First-principles data

According to PBE, CePd2P2 (I4/mmm) has a total magnetic moment of 0.49 μB per formula unit.
At the r²SCAN level, TlAuS (Pmma) shows a net magnetic moment of 0.00 μB/formula unit.
According to PBE, FeBr3 (ferric bromide) (P1, #1) has a net magnetic moment of 2.50 μB/formula unit.
At the r²SCAN level, CrNiSi2 (R3) (remark: the magnetic order is undecided) shows a net magnetic moment of 0.90 μB per formula unit.
According to MS1, CaNi3SiGe3O12 (R-3, #148) has a total spin moment of 0.00 μB per formula unit.
According to r²SCAN+U, orthorhombic La2CoO4 has a magnetic moment of 0.00 μB/formula unit.
At the HSE06 level, Fe2PdNi (I4/mmm, #139) shows a magnetic moment of 7.31 μB per formula unit.
According to r²SCAN, Tb(SH)S (P21/m) (remark: 4f moments left out) has a magnetic moment per formula unit of 0.00 μB.
At the r²SCAN level, CaNbB4 (P6/mmm, #191) shows a net magnetic moment of 0.00 μB per formula unit.
At the r²SCAN level, Ba2MnPt4Sn3 (P-4m2, #115) shows a magnetic moment per formula unit of 0.00 μB.
At the r²SCAN+rVV10 level, Nb2S (C2/m, #12) shows a magnetic moment of 0.00 μB per formula unit.
According to r²SCAN, U2RuC2 (I4/mmm) has a total magnetic moment of 0.00 μB/formula unit.